Compound  Space group  Theory  Remark  Energy of mixing from Sr2ScSbO6 and Ba2ScSbO6 in the C2/m structure [meV/atom]
BaSrScSbO6  Cm  HSE06 hybrid DFT  doubtful: the cell and its end members may not have kept one structure  10.85